DFT results

Compound; Symmetry; Method; Result
AuNiBa₂; Amm2; DFT-r2SCAN; "average Bader volume per Ba atom 31.5 Å3; average Bader volume per Ni atom 28.4 Å3; average Bader volume per Au atom 35.1 Å3"
InNi₂Y₂; Cmmm; DFT-r2SCAN; "average Bader volume per Y atom 16.1 Å3; average Bader volume per Ni atom 19.1 Å3; average Bader volume per In atom 31.4 Å3"